* K6OS2 (space group #164): mTASK electron band mass 0.62 mₑ
* CsAu(N3)4 (space group C2/c): DFT (r2SCAN) electron band mass 4.70 mₑ
* Rb2NaTiCl6 (space group #12): r2SCAN+U+rVV10 electron band mass 10.00 mₑ
* Mg2CuGaS4 (space group #121): DFT-PBEsol electron band mass 0.20 mₑ
* InPbIO6 (space group #149): DFT (r2SCAN) electron band mass 0.50 mₑ
* La7HgBr12 (space group #148): r2SCAN+rVV10 electron band mass 0.42 mₑ
* K3PdF6 (space group #14): DFT (r2SCAN) electron band mass 14.00 mₑ
* β-TaNO, under an applied pressure of 10 GPa: DFT-PBEsol electron band mass 0.72 mₑ
* PbTm2S4 (space group #62): DFT (r2SCAN) electron band mass 1.70 mₑ
* BaPbGa4O8 (space group #6): DFT-PBEsol electron band mass 0.47 mₑ
* C24H30Cl2N2O6 (space group P-1): r2SCAN+rVV10 electron band mass 4.30 mₑ
* Al2Te5 (space group #36): r2SCAN+rVV10 electron band mass 0.41 mₑ